At the DFT (LDA) level, AlIn4N2As3 (R3m, rhombohedral) shows a cell volume (hexagonal axes) of 632.2 Å³, a number of formula units Z of 3 and a volume per atom of 21.07 Å³.
At the SevenNet-l3i5+D3(BJ) (machine-learned potential) level, TiSi2O6 (C222, orthorhombic) shows a cell volume V of 284.2 Å³ and a number of atoms in the cell of 18.
At the DFT-PBEsol level, Al3CoHf2 (P6_3/mmc, hexagonal) shows a conventional cell volume (Z = 2) of 189.5 Å³.
According to MACE-MPA-0 (machine-learned potential), Sn4PbSe5 (C2/m, monoclinic) has a volume of the unit cell of 563.0 Å³ and a number of atoms in the cell of 20.